First-principles data

When PdCu3Au [C2/c, monoclinic] is calculated with r2SCAN, the total DOS at the Fermi energy calculated with SOC is 0.29 per eV per atom.

When zinc-blende beryllium selenide [F-43m, cubic] is calculated with PBE+D3, the lattice parameter a is 5.109 Å. Measurements on it find a = 5.139 Å (sphalerite, 298 K).

We ran r2SCAN on TiRh3 [Pm-3m, cubic] (uniaxial [001] strain of -1.5%) and found that its mass density is 10.67 g cm⁻³, its mean nearest-neighbour distance is 2.688 Å, its distance from titanium to the closest atom in its first coordination shell is 2.688 Å, its maximum distance from Ti to its first-shell neighbors is 2.715 Å and its average strain perpendicular to the loading direction is 0.511 %. Experiment gives unstrained TiRh3 (Pm-3m) a density of 10.51 g/cm³.

We ran r2SCAN on Hf2Ti3In3 [Immm, orthorhombic] and found that its product of resistivity and electron mean free path along the least favourable axis is 41.6 ×10⁻¹⁶ Ω m².

When CaAg4Si2 [Cmmm, orthorhombic] is calculated with r2SCAN, the elastic stiffness constant C44 is 48.0 GPa, the elastic stiffness constant C55 is 29.5 GPa and the elastic stiffness constant C66 is 43.5 GPa.

We ran r2SCAN with spin–orbit coupling on Al2TeSeCl2 [Cm, monoclinic] and found that its spin splitting of the valence band is 20 meV, its valence-band spin-splitting constant is 0.60 eV Å, its energy separation of the spin-split conduction bands is 0.00 meV and its conduction-band spin-splitting coefficient α is 0.13 eV Å.

We ran PET-OMAD-S (machine-learned potential) on neutral carbon on the aluminum site in Ta5WAl2C4 [P-3m1, trigonal] (48-atom supercell, elemental reference states) and found that its defect formation energy is 4.45 eV.

When MnIn2SbO8 [Cmmm, orthorhombic] is calculated with r2SCAN+U, the saturation magnetic polarisation J_s is 0.16 T and the spin polarisation at the Fermi level is 94 %.

We ran r2SCAN+U with independent particles and r2SCAN+U's gap, at long wavelengths on Ba8LaCr7F40 [P1, triclinic] (gap: own, wavelength: 589, thickness: 500) and found that its zero-frequency IPA refractive index n(0) is 1.62 and its long-wavelength birefringence in the independent-particle approximation is 0.020.

We ran PBEsol on Mo3Ru5 [P-6m2] and found that its cell volume per atom is 14.1 Å3/atom.

We ran MACE-MPA-0 (machine-learned potential) on YScGe2O7 [C2, monoclinic] ((001) in-plane biaxial strain of -2.4%, no out-of-plane cell relaxation) and found that its E_strain is 15.24 meV/atom and its average of the two in-plane principal stresses (tension taken as positive) is -7.880 GPa.

We ran AM05 on a Sc3RuPd2(101) slab [P4/mmm, tetragonal] (9.2 Å thick film) (remark: doubtful: it includes the strain energy of another functional's geometry) and found that its surface formation energy is 2.06 J/m^2.

We ran r2SCAN+rVV10 on Pb2(HF2)(PF6)F2 [P-1, triclinic] and found that its energy above the hull (EAH) is 0.0 meV/atom, its cohesive energy (E_coh) is 4.13 eV per atom, its mass density is 5.91 g cm⁻³ and its formation energy with SOC is -2.577 eV per atom.

We ran PBEsol on Ta4GeC2P [P-6m2, hexagonal] and found that its lowest zone-centre optic mode frequency (negative when imaginary) is 89.62 cm⁻¹, its phonon contribution to the basal-plane electrical resistivity at 300 K is 21.21 uOhm cm, its phonon resistivity ρ_ph parallel to c at T = 300 K is 20.38 uOhm cm, its e-ph coupling constant is 0.406 and its conduction-electron mean free path at 300 K is 7.750 nm.

When CaY6S8 [Fm-3m, cubic] is calculated with r2SCAN, the elastic stiffness constant C11 is 202 GPa, the elastic stiffness constant C12 is 25.6 GPa and the elastic stiffness constant C44 is 37.2 GPa.

We ran PBEsol on BaAl2TiO6 [R-3, rhombohedral] and found that its refractive index at 193 nm is 2.343, its extinction coefficient k at 193 nm is 0.687, its long-wavelength refractive index n_∞ averaged over polarisation directions is 1.928 and its birefringence n_∥ − n_⊥ relative to the optic axis is -0.144.